Computed values

AsClSe [P3m1] by r2SCAN+D3(BJ) → hole effective mass (harmonic mean over directions) 0.850 mₑ
RbAlSe2 [C2/c] by GGA-PBEsol → hole effective mass (harmonic mean over directions) 1.087 mₑ, polycrystalline shear modulus in the Voigt-Reuss-Hill approximation 7.77 GPa, modulus of elasticity (Hill average) 19.94 GPa, maximum phonon frequency at Γ (simulation cell) 435.2 cm^-1, median photon energy hν for optical transitions 6.075 eV, VRH Poisson's ratio 0.283